First-principles data

With r²SCAN+rVV10, we obtain for Np₂RbCl₈ (P1̄, triclinic) a volume of the unit cell of 283.4 Å³, a number of atoms in the cell of 11 and a volume per atom of 25.76 Å³.